Simulation summary

Ba2TiSi2O8 (#100)
functional: r²SCAN with spin–orbit coupling
valence spin splitting: 2 meV
conduction spin splitting: 0.00 meV

C15H15NO (P21)
functional: r²SCAN with spin–orbit coupling
valence spin splitting: 0.00 meV
conduction spin splitting: 0.00 meV

MgAl2Te2Se2 (#1)
functional: r²SCAN with spin–orbit coupling
valence spin splitting: 36 meV
conduction spin splitting: 3 meV

germanium oxide (#182)
functional: r²SCAN with spin–orbit coupling
valence spin splitting: 12 meV
conduction spin splitting: 0.00 meV

LiTl2Np3O12 (R-3m)
functional: r²SCAN with spin–orbit coupling
valence spin splitting: 0.00 meV
valence spin splitting coefficient α: 0.00 eV Å
conduction spin splitting: 0.00 meV
conduction spin splitting coefficient α: 0.00 eV Å

RbK3Br4 (#65)
functional: r²SCAN with spin–orbit coupling
valence spin splitting: 0.00 meV
valence spin splitting coefficient α: 0.00 eV Å
conduction spin splitting: 0.00 meV
conduction spin splitting coefficient α: 0.00 eV Å

Tl2ThAs2O6 (#12)
functional: r²SCAN with spin–orbit coupling
valence spin splitting: 0.00 meV
valence spin splitting coefficient α: 0.00 eV Å
conduction spin splitting: 0.00 meV
conduction spin splitting coefficient α: 0.00 eV Å

Rb2Ca(CO3)2 (#166)
functional: r²SCAN with spin–orbit coupling
valence spin splitting: 0.00 meV
valence spin splitting coefficient α: 0.00 eV Å
conduction spin splitting: 0.00 meV
conduction spin splitting coefficient α: 0.00 eV Å

CaAlGeF (#129)
functional: r²SCAN with spin–orbit coupling
valence spin splitting: 0.00 meV
valence spin splitting coefficient α: 0.00 eV Å
conduction spin splitting: 0.00 meV
conduction spin splitting coefficient α: 0.00 eV Å

KCe2PaO6(O2) (#10)
functional: r²SCAN with spin–orbit coupling
valence spin splitting: 0.00 meV
valence spin splitting coefficient α: 0.00 eV Å
conduction spin splitting: 0.00 meV
conduction spin splitting coefficient α: 0.00 eV Å

Ag2ZrS3 (#12)
functional: r²SCAN with spin–orbit coupling
valence spin splitting: 0.00 meV
valence spin splitting coefficient α: 0.00 eV Å
conduction spin splitting: 0.00 meV
conduction spin splitting coefficient α: 0.00 eV Å

Rb2SrSnO4 (#82)
functional: r²SCAN with spin–orbit coupling
valence spin splitting: 14 meV
conduction spin splitting: 0.00 meV

Cs3Ge2Br9 (P3m1)
functional: r²SCAN with spin–orbit coupling
valence spin splitting: 4 meV
conduction spin splitting: 0.00 meV

Rb2VS3 (#12)
functional: r²SCAN with spin–orbit coupling
valence spin splitting: 0.00 meV
valence spin splitting coefficient α: 0.00 eV Å
conduction spin splitting: 0.00 meV
conduction spin splitting coefficient α: 0.00 eV Å

Rb3AgMg2Cl8 (#164)
functional: r²SCAN with spin–orbit coupling
valence spin splitting: 0.00 meV
valence spin splitting coefficient α: 0.00 eV Å
conduction spin splitting: 0.00 meV
conduction spin splitting coefficient α: 0.00 eV Å

BiInTa2O8 (#2)
functional: r²SCAN with spin–orbit coupling
valence spin splitting: 0.00 meV
valence spin splitting coefficient α: 0.00 eV Å
conduction spin splitting: 0.00 meV
conduction spin splitting coefficient α: 0.00 eV Å

K3ScTe3 (#12)
functional: r²SCAN with spin–orbit coupling
valence spin splitting: 0.00 meV
valence spin splitting coefficient α: 0.00 eV Å
conduction spin splitting: 0.00 meV
conduction spin splitting coefficient α: 0.00 eV Å

PdP2S6 (#5)
functional: r²SCAN with spin–orbit coupling
valence spin splitting: 10 meV
conduction spin splitting: 18 meV

CsRb(BF4)2 (#166)
functional: r²SCAN with spin–orbit coupling
valence spin splitting: 0.00 meV
valence spin splitting coefficient α: 0.00 eV Å
conduction spin splitting: 0.00 meV
conduction spin splitting coefficient α: 0.00 eV Å

NaPaOS2 (#63)
functional: r²SCAN with spin–orbit coupling
valence spin splitting: 0.00 meV
valence spin splitting coefficient α: 0.00 eV Å
conduction spin splitting: 0.00 meV
conduction spin splitting coefficient α: 0.00 eV Å

ScPaTiO6 (#163)
functional: r²SCAN with spin–orbit coupling
valence spin splitting: 0.00 meV
valence spin splitting coefficient α: 0.00 eV Å
conduction spin splitting: 0.00 meV
conduction spin splitting coefficient α: 0.00 eV Å

Sr4Nb3O10(PO4) (P1)
functional: r²SCAN with spin–orbit coupling
valence spin splitting: 0.00 meV
conduction spin splitting: 3 meV
conduction spin splitting coefficient α: 0.08 eV Å

C4H7Cl3O (#14)
functional: r²SCAN with spin–orbit coupling
valence spin splitting: 0.00 meV
valence spin splitting coefficient α: 0.00 eV Å
conduction spin splitting: 0.00 meV
conduction spin splitting coefficient α: 0.00 eV Å

Cs3ZnF5 (#140)
functional: r²SCAN with spin–orbit coupling
valence spin splitting: 0.00 meV
valence spin splitting coefficient α: 0.00 eV Å
conduction spin splitting: 0.00 meV
conduction spin splitting coefficient α: 0.00 eV Å

C13H11N (#7)
functional: r²SCAN with spin–orbit coupling
valence spin splitting: 0.00 meV
conduction spin splitting: 0.00 meV

Ca4Bi2S (I4/mmm)
functional: r²SCAN with spin–orbit coupling
valence spin splitting: 0.00 meV
valence spin splitting coefficient α: 0.00 eV Å
conduction spin splitting: 0.00 meV
conduction spin splitting coefficient α: 0.00 eV Å

Ba6ThO8 (#225)
functional: r²SCAN with spin–orbit coupling
valence spin splitting: 0.00 meV
valence spin splitting coefficient α: 0.00 eV Å
conduction split off energy: 0.003 eV
conduction spin splitting: 0.00 meV
conduction spin splitting coefficient α: 0.00 eV Å

C12H15ClN2O5 (#2)
functional: r²SCAN with spin–orbit coupling
valence spin splitting: 0.00 meV
valence spin splitting coefficient α: 0.00 eV Å
conduction spin splitting: 0.00 meV
conduction spin splitting coefficient α: 0.00 eV Å

La2OSeF2 (#176)
functional: r²SCAN with spin–orbit coupling
valence spin splitting: 0.00 meV
valence spin splitting coefficient α: 0.00 eV Å
conduction spin splitting: 0.00 meV
conduction spin splitting coefficient α: 0.00 eV Å

AgPN2 (#122)
functional: r²SCAN with spin–orbit coupling
valence spin splitting: 110 meV
conduction spin splitting: 0.00 meV

CsBe2P3O10 (#15)
functional: r²SCAN with spin–orbit coupling
valence spin splitting: 0.00 meV
valence spin splitting coefficient α: 0.00 eV Å
conduction spin splitting: 0.00 meV
conduction spin splitting coefficient α: 0.00 eV Å

Li2GaAlSi2O8·2H2O (#4)
functional: r²SCAN with spin–orbit coupling
valence spin splitting: 2 meV
conduction spin splitting: 0.00 meV